Simulation summary

At the HSE06 level, Y2PdTe (R3m) shows a conventional cell volume (hexagonal axes, Z = 3) of 327.9 Å³ and a volume per atom of 27.33 Å³.
According to optB88-vdW, GeSSe (P3m1) has a cell volume of 66.18 Å³ and a number of formula units Z of 1.
According to PBEsol, zinc rhodium oxide (ZnRh2O4) (Fd-3m, #227) has a volume of the conventional unit cell (56 atoms) of 613.3 Å³.
At the MACE-MPA-0 (machine-learned potential) level, Zn2HgSe2Te (Cm) shows a volume of the conventional unit cell (Z = 2) of 335.2 Å³.
At the r2SCAN level, InMo4S8 (F-43m, #216) shows a cell volume V of 981.2 Å³, a number of formula units Z of 4 and a volume per atom of 18.87 Å³.
At the r2SCAN level, YIrSn (Pnma) shows a cell volume V (12 atoms) of 254.6 Å³.
According to r²SCAN+rVV10, CH3NH3InI3 (Pm, #6) has a cell volume of 226.6 Å³ and a number of formula units Z of 1.
At the r2SCAN level, KTlTe3 (Imm2, #44) shows a conventional cell volume of 361.3 Å³ and a number of formula units Z of 2.
At the PBE level, Al3AsSb2 (P3m1, #156) shows a cell volume of 334.0 Å³ and a number of atoms in the cell of 12.
According to MACE-MPA-0+D3(BJ) (machine-learned potential), HfO2 (P42/nmc) has a unit cell volume (Z = 2) of 66.14 Å³.
At the HSE06 level, cubic strontium hafnate shows a conventional cell volume of 69.95 Å³ and a number of formula units Z of 1.
At the SevenNet-0 (machine-learned potential) level, RbLiO (F-43m, #216) shows a cell volume of 228.8 Å³ and a number of atoms in the cell of 12.
At the MACE-MPA-0 (machine-learned potential) level, AuGaAsCl (I212121) shows a unit cell volume (Z = 4) of 456.8 Å³ and a volume per atom of 28.55 Å³.
At the PET-MAD-S 1.6 (machine-learned potential) level, In6CPN (P-1, #2) shows a unit cell volume (Z = 2) of 362.4 Å³.
According to LDA, LiGaSe2 (I-42d) has a unit cell volume of 358.0 Å³, a number of formula units Z of 4 and a volume per atom of 22.37 Å³.
At the rVV10 level, nickel(II) telluride (NiTe) (R-3m, #166) shows a volume of the conventional unit cell (hexagonal axes) of 266.6 Å³, a number of formula units Z of 6 and a volume per atom of 22.22 Å³.